When V2SiO5 (Cmc21) is calculated with PBE+U, the unit cell volume (32 atoms) is 353.0 Å³.

We ran HSE06+D3 on ZrSe2Br2 (C2/m) and found that its unit cell volume (Z = 4) is 568.2 Å³.

We ran r2SCAN+rVV10 on Ti3Cu2CdGa6 (P4/mmm) and found that its unit cell volume (12 atoms) is 178.4 Å³.

When HfRu3C (Pm-3m) is calculated with OFR2, the unit cell volume (5 atoms) is 66.38 Å³.

We ran r²SCAN on zincblende ZnO and found that its unit cell volume (Z = 4) is 95.06 Å³.

We ran GGA-PBEsol on NaTi3Ru2IrAlBi (I-4m2) and found that its unit cell volume is 637.2 Å³ and its number of atoms in the cell is 36.

When Mn2Co3Si (P-3m1) is calculated with r²SCAN, the unit cell volume is 133.0 Å³ and the number of formula units Z is 2.

When Fe2TaSn (Fm-3m) is calculated with r²SCAN, the unit cell volume is 234.9 Å³, the number of formula units Z is 4 and the volume per atom is 14.68 Å³.